With r²SCAN, we obtain for CaAg2Au4 (space group I4/mmm) a unit cell volume of 274.0 Å³ and a number of atoms in the cell of 14.
Calculations on the cesium erbium chloride Cs3Er2Cl9 (space group R-3c) with r2SCAN+rVV10 yield a unit cell volume (hexagonal axes, Z = 6) of 2581 Å³.
Calculations on Dy12Ti2Si10O41 (space group C2/m) with r²SCAN yield a unit-cell volume (130 atoms) of 1739 Å³.
With r2SCAN+rVV10, we obtain for Sn5TeS4 (space group C2/m) a conventional cell volume (20 atoms) of 512.6 Å³.
With r²SCAN, we obtain for C15 ZrV2 (space group Fd-3m) a conventional cell volume (24 atoms) of 408.5 Å³.
With HSE06, we obtain for K4Hf5O12 (space group P-3m1) a volume of the conventional unit cell (21 atoms) of 302.0 Å³.
With rev-vdW-DF2, we obtain for the hafnium platinum sulfide Hf3PtS8 (space group P-3m1) a volume of the unit cell of 253.7 Å³, a number of atoms in the cell of 12 and a volume per atom of 21.14 Å³.
Calculations on the calcium germanide Ca2Ge (space group Fm-3m) with r²SCAN yield a unit cell volume of 368.9 Å³ and a number of formula units Z of 4.
Calculations on TbWO4Br (space group P-1) with r²SCAN yield a conventional cell volume of 503.4 Å³ and a number of atoms in the cell of 28.
With r²SCAN, we obtain for ordered Ga0.5Al0.5TaO4 (space group I-4) a unit cell volume of 234.5 Å³ and a number of atoms in the cell of 24.
With r²SCAN, we obtain for the magnesium manganese gold telluride MgMnAuTe6 (space group Pca2_1) a unit cell volume (Z = 4) of 1026 Å³.
With HSE12, we obtain for GaAl2NAs2 (space group Cm) a cell volume V of 223.4 Å³ and a number of formula units Z of 2.